Computed values

r2SCAN with HSE06 band edges run on monoclinic BiScO3 (bismuth scandium oxide) (C2/c, monoclinic), oxygen-site nitrogen, at (0.16, 0.46, 0.37), Wyckoff 8f, defect E_form minimized over allowed chemical potentials finished: formation energy E_f of the defect with charge +3 for a Fermi level at the top of the valence band = -0.11 eV, formation energy E_f of the defect with charge +2 for a Fermi level at the top of the valence band = 1.25 eV, formation energy E_f of the defect with charge 0 for a Fermi level at the top of the valence band = 3.94 eV, formation energy E_f of the defect with charge -1 for a Fermi level at the top of the valence band = 5.32 eV